DFT results

| crystal | space group | theory | result |
|---|---|---|---|
| CuSc2Se4 | Fd-3m | r²SCAN | absorption of a small sphere in water (400 to 700 nm) 8.8 μm²/μm³; absorption of a small sphere in water (700 to 1350 nm) 16 μm²/μm³ |
| HfTiNbPd | Cmm2, no. 35 | HSE | volume 17.7 Å³ per atom |